Bi1 Ga2 Sc5 (I4/mcm, #140) by r²SCAN -> total spin moment (SOC included) 1.99 μB per formula unit
Bi2 N1 Y4 (I4/mmm, #139) by r2SCAN+rVV10 -> total spin moment (SOC included) 1.54 μB per formula unit
Mn3Pt4Au (Pmmm) by r²SCAN -> total spin moment (SOC included) 4.50 μB per formula unit
Fr4RbHg3F12 (Im-3m) by r²SCAN -> total spin moment (SOC included) 0.96 μB per formula unit
Ac2 Ba1 K3 O6 (C2/m, #12) by r²SCAN -> total spin moment (SOC included) 0.79 μB per formula unit
C8 Re3 U5 (P4/mbm, #127) by r²SCAN -> total spin moment (SOC included) 1.54 μB per formula unit
Hf2V4Zn3C3 (C2/c) by r²SCAN -> total spin moment (SOC included) 0.89 μB per formula unit
Hg1 K2 O12 Pu3 (P-1, #2) by r2SCAN+U -> total spin moment (SOC included) 1.87 μB per formula unit
Se1 Sn3 Y5 (P6_3/mcm, #193) by r²SCAN -> total spin moment (SOC included) 0.52 μB per formula unit
Bi6 Ge1 Ti10 (P-31m, #162) by r²SCAN -> total spin moment (SOC included) 0.30 μB per formula unit
La6 Si1 Sn2 (Amm2, #38) by r²SCAN -> total spin moment (SOC included) 0.96 μB per formula unit
Ir1 Rh1 Y4 (C2/c, #15) by r²SCAN -> total spin moment (SOC included) 0.59 μB per formula unit
Na1 Np3 Rb4 S8 (R-3m, #166) by r2SCAN+rVV10 -> total spin moment (SOC included) 9.60 μB per formula unit
Ba4PtAg (C2/c) by r2SCAN+rVV10 -> total spin moment (SOC included) 0.33 μB per formula unit
Ir2 Pd3 Ti4 (C2/m, #12) by r²SCAN -> total spin moment (SOC included) 1.45 μB per formula unit
B6 Ba7 O18 Tl1 (R-3, #148) by r²SCAN -> total spin moment (SOC included) 1.00 μB per formula unit
As4 Co4 Hf3 (Pm, #6) by r²SCAN -> total spin moment (SOC included) 3.46 μB per formula unit
Nb1 Te4 Zr1 (P2/m, #10) by r2SCAN+rVV10 -> total spin moment (SOC included) 0.05 μB per formula unit
La3 Ni2 O8 Ra1 (Amm2, #38) by r2SCAN+U -> total spin moment (SOC included) 3.00 μB per formula unit
La1 Sn2 Sr1 (Pmc2_1, #26) by r²SCAN -> total spin moment (SOC included) 0.40 μB per formula unit
Ca5 H1 Sn3 (I4/mcm, #140) by r²SCAN -> total spin moment (SOC included) 0.59 μB per formula unit
La5 Ni2 Sb1 (I4/mcm, #140) by r²SCAN -> total spin moment (SOC included) 0.63 μB per formula unit
Au2 Ca5 Sb1 (I4/mcm, #140) by r²SCAN -> total spin moment (SOC included) 0.34 μB per formula unit
Hf1 Nb1 Ru2 (P4/mmm, #123) by r²SCAN -> total spin moment (SOC included) 0.23 μB per formula unit